First-principles data

Calculations on C4H12CuN2O6 (C2/c) with r2SCAN+rVV10 yield a quadrupole coupling size (Cu) of 63.7 MHz and a highest NQR line (Cu) of 31.9 MHz.
With r²SCAN, we obtain for CrLiRbO₄ (P6₃) a bulk modulus of 33 GPa.
Calculations on cubic HfO₂(111) covered by fcc Pb(111) with r2SCAN+rVV10 (remark: this method failed a lab check: work of separation) yield a work of separation of 0.406 J/m².
Calculations on C₆H₁₄Se₅ (C2) (at 3 GPa) with HSE06+BSE yield a binding energy of the lowest direct exciton of 0.910 eV, an energy of the lowest bright exciton of 3.150 eV and a refractive index at 589 nm with excitons of 2.130.
Calculations on a Mg_Na center in Li₃NaSiO₄ (I4₁/a) with HSE (remark: further charges may be stable) yield a transition level above valence band (+1/0) of 5.75 eV and a transition level below conduction band (+1/0) of 0.72 eV.
Calculations on In₂SrSe₄ (Fddd) with r2SCAN+rVV10 yield a mean electron mass of 0.23 m_e.
Calculations on BeFe₂Ti₃ (P4/mmm) with r²SCAN yield a bulk modulus of 177 GPa.
With HSE, we obtain for AlGa₂In₂N₅ (R3m) a calculated band gap of 1.6 eV.
Calculations on amorphous Bi63Al24Zn13 oxide with r2SCAN+rVV10 (remark: a learned potential made the glass; this method failed its lab check; its conductivities tend to be low) yield a Allen-Feldman thermal conductivity at 300 K of 0.513 W/(m K) and a thermal diffusivity at 300 K of 0.246 mm²/s.
With HSE12s+SOC, we obtain for In3GaAlSb5 (R3m) (+4.5% shear strain between [0001] and [1-100]) (remark: doubtful: so small a gap may close between the k-points) a calculated band gap of 0.1 eV.
With r2SCAN with HSE06 band edges, we obtain for interstitial H in SrAu2O4 (I41/a) a zero phonon line (hole capture at charge 0) of 2.40 eV, a relaxation energy (hole capture at charge 0) of 0.30 eV, a mean phonon energy (hole capture at charge 0) of 60 meV, a lower bound on the Huang Rhys factor (hole capture at charge 0) of 5.0, a classical barrier to nonradiative capture (hole capture at charge 0) of 3.72 eV and an emission peak if radiative (hole capture at charge 0) of 2.10 eV.
With r2SCAN+rVV10 shifted to the HSE06 gap, we obtain for PuIn₂CsCl₆ (P1) a refractive index at long wavelengths of 1.81, an electronic permittivity of 3.29, a refractive index at 589 nm of 1.85, a birefringence at long wavelengths of 0.042, a birefringence at 589 nm of 0.046 and a Abbe number of 30.